First-principles data

Formula & Space group & Case & Theory & Result \\
\hline
tetragonal Mg-Pd-Ga compound Mg4Pd3Ga & P4/mmm, No. 123 & - & r2SCAN & interband ε2 (0.5 eV) 119; interband ε2 (0.75 eV) 59; interband ε2 (1 eV) 30; interband ε2 (1.25 eV) 18; interband ε2 (1.5 eV) 15; interband ε2 (2 eV) 12 \\
tetragonal Nb-V-Sn compound Nb5VSn2 & P-4m2, No. 115 & - & r2SCAN+SOC & orbital moments (spins along c, V) -0.033 μB; orbital moments (spins along a, V) -0.046 μB \\
Ti3TaMn2 & P4/mmm & - & r2SCAN & mean spins within spheres (Mn) 1.31 μB \\
I4/mcm Hf2Si(101) on R-3c Al2O3(11-23), fit 2 & - & - & r2SCAN+rVV10 & shortest distance across 2.04 Å; interface dipole 0.191 eV \\
triclinic calcium pyroarsenate (Ca2As2O7) & P-1, No. 2 & - & HSE06 & onset of strong absorption (10 per μm) 6.569 eV; reflectance at 589 nm 6.549 %; refractive index at 589 nm 1.688; extinction coefficient at 589 nm 0.000; refractive index at 193 nm 2.053; extinction coefficient at 193 nm 0.101 \\
tetragonal Fe-Ir-Ga compound Fe4IrGa5 & P4/mmm, No. 123 & keeping the Fe4IrAl5 lattice & PBEsol & magnetic moment 0.2 μB/atom \\
orthorhombic LaTiTaO6 (lanthanum titanium tantalum oxide) & Pna21, No. 33 & - & r2SCAN & bulk modulus 176 GPa \\
tetragonal Ti-Tl compound Ti2Tl & I4/mmm, No. 139 & - & HSE06 & calculated band gap 0.0 eV \\